Simulation summary

According to PBE+D3(BJ), BiScTe3 (space group Cm) has a cell volume V of 309.3 Å³ and a number of atoms in the cell of 10.
According to r²SCAN, Ti4SnC2Se (space group P-6m2) has a cell volume of 113.5 Å³ and a number of formula units Z of 1.
According to GGA-PBEsol, ZrIrAgIn (space group F-43m) has a cell volume V (Z = 4) of 284.6 Å³.
According to MACE-MPA-0 (machine-learned potential), HfZr2NbO8 (space group Pmm2) has a volume of the conventional unit cell (Z = 1) of 136.8 Å³.
According to r2SCAN+rVV10, MgC20N2F28 (space group P-1) has a conventional cell volume (Z = 1) of 572.2 Å³ and a volume per atom of 11.22 Å³.
According to rev-vdW-DF2, L12 Ag3Mg has a unit cell volume (Z = 1) of 69.72 Å³.
At the GGA-PBEsol level, Ru5Ni (space group Cmmm) shows a volume of the unit cell of 155.1 Å³, a number of atoms in the cell of 12 and a volume per atom of 12.92 Å³.
According to MACE-MPA-0 (machine-learned potential), CuGaTi2O6 (space group P4/mmm) has a unit cell volume of 114.3 Å³ and a number of formula units Z of 1.
According to TPSS, rock-salt NaCl (space group Fm-3m) has a volume of the unit cell of 183.5 Å³ and a number of formula units Z of 4.
According to PBEsol+D3(BJ), Rb2Li2MgZnSe4 (space group C222) has a unit cell volume of 463.6 Å³ and a number of atoms in the cell of 20.
According to r²SCAN, Ba2HgP2 (space group I4/mmm) has a unit cell volume (Z = 2) of 355.0 Å³ and a volume per atom of 35.50 Å³.
At the r²SCAN level, TlAgTeF6 (space group P3) shows a conventional cell volume (Z = 1) of 153.9 Å³ and a volume per atom of 17.10 Å³.
At the r²SCAN level, rock-salt zirconium(III) nitride (space group Fm-3m) shows a unit cell volume (Z = 4) of 96.16 Å³ and a volume per atom of 12.02 Å³.
According to HSE, CsTlCu2I4 (space group I222) has a unit-cell volume (16 atoms) of 721.6 Å³.
At the MEAM (force field) level, Cr2Co (space group I4/mmm) (remark: doubtful: it relaxed to a cell whose proportions differ from the given one's by over 8%) shows a cell volume of 69.91 Å³ and a number of atoms in the cell of 6.
At the SevenNet-0 (machine-learned potential) level, ScAl2Ga6 (space group P6/mmm) shows a cell volume V of 160.3 Å³ and a number of formula units Z of 1.